Computed values

| Crystal | Space group | System | measured | Functional | Remark | Result |
|---|---|---|---|---|---|---|
| inverse spinel nickel ferrite | #74 | Co_Ni center, site fraction 1/4 | - | HSE06 | doubtful | calculated maximum bandgap in the neighbourhood of the Fermi energy 1.234 eV; calculated highest occupied to lowest unoccupied eigenvalue gap 0.000 eV; total magnetization of the cell 35 Bohr magnetons; maximum spin magnetic moment on a single atom 4.161 Bohr magnetons |
| Ba3OS2 | P-3m1 | neutral Ba vacancy (next to 6 S), 24-atom cell | - | HSE06 | - | calculated maximum bandgap in the neighbourhood of the Fermi energy 2.711 eV; calculated highest occupied to lowest unoccupied eigenvalue gap 0.000 eV; total magnetization of the cell 2 Bohr magnetons; maximum spin magnetic moment on a single atom 0.277 Bohr magnetons |
| Cd2HgZn3S6 | P3m1 | Cl substituting for S (next to 1 Hg and 3 Zn), 1 in 18 | - | HSE06 | - | calculated maximum bandgap in the neighbourhood of the Fermi energy 1.585 eV; calculated highest occupied to lowest unoccupied eigenvalue gap 0.000 eV |
| Mg3Sn5O8 | #6 | neutral V_Sn center (site 3 of 5), 32 atoms per supercell | - | LDA | - | calculated maximum bandgap in the neighbourhood of the Fermi energy 0.460 eV; calculated highest occupied to lowest unoccupied eigenvalue gap 0.000 eV |
| Hg3HfS2Cl6 | #14 | - | - | HSE06 | - | calculated maximum bandgap in the neighbourhood of the Fermi energy 4.237 eV; calculated highest occupied to lowest unoccupied eigenvalue gap 4.237 eV |
| Y3Sc2InN6 | Cm | P substituting for N (next to 2 In, 3 Sc and 1 Y), 1 in 12 | - | AM05 | - | calculated maximum bandgap in the neighbourhood of the Fermi energy 0.373 eV; calculated highest occupied to lowest unoccupied eigenvalue gap 0.373 eV |
| Ge2MgSb7Te14 | #156 | middle dopant pair | - | r2SCAN+rVV10 | doubtful: the cells may differ in a second way, such as a distortion that only some of them made, so their differences needn't come from the stated change | calculated maximum bandgap in the neighbourhood of the Fermi energy 0.576 eV |
| CuBi3O6 | #10 | - | - | HSE06 | doubtful | calculated maximum bandgap in the neighbourhood of the Fermi energy 1.488 eV |
| MgPb2S2Se | #139 | - | - | DD-RSH-CAM | - | calculated maximum bandgap in the neighbourhood of the Fermi energy 1.567 eV; calculated highest occupied to lowest unoccupied eigenvalue gap 1.567 eV |
| In2Al2PSb3 | #1 | Sn_Sb center (site 2 of 3), site fraction 1/12 | - | HSE06 | - | calculated maximum bandgap in the neighbourhood of the Fermi energy 0.452 eV; calculated highest occupied to lowest unoccupied eigenvalue gap 0.000 eV |
| K2NaCrF6 | #225 | neutral V_K center, 30 atoms per supercell | - | RS-DDH | - | calculated maximum bandgap in the neighbourhood of the Fermi energy 5.377 eV; calculated highest occupied to lowest unoccupied eigenvalue gap 0.000 eV; total magnetization of the cell 8 Bohr magnetons; maximum spin magnetic moment on a single atom 2.577 Bohr magnetons |
| wurtzite magnesium telluride | - | Li_Mg center, 12.5% Li doping | undoped MgTe (β, wurtzite, P63mc): band gap = 3.49 eV (direct) | PBEsol | - | calculated maximum bandgap in the neighbourhood of the Fermi energy 2.376 eV; calculated highest occupied to lowest unoccupied eigenvalue gap 0.000 eV |
| HfGe3Si2N8 | #12 | neutral Hf_Si center, 28 atoms per supercell | - | HSE06 | - | calculated maximum bandgap in the neighbourhood of the Fermi energy 1.834 eV; calculated highest occupied to lowest unoccupied eigenvalue gap 1.834 eV |
| scandium(III) selenide (Sc2Se3) | #70 | - | band gap = 2.13 eV | HSE06 | - | calculated maximum bandgap in the neighbourhood of the Fermi energy 1.477 eV; calculated highest occupied to lowest unoccupied eigenvalue gap 1.477 eV |
| LaScTl2Se4 | #10 | neutral V_Sc center, 32 atoms per supercell | - | OFR2 | - | calculated maximum bandgap in the neighbourhood of the Fermi energy 1.167 eV; calculated highest occupied to lowest unoccupied eigenvalue gap 0.000 eV |
| Y6ZnGeN8 | #111 | neutral V_N center (next to 1 Ge), 32 atoms per supercell | - | HSE06 | doubtful | calculated maximum bandgap in the neighbourhood of the Fermi energy 0.594 eV |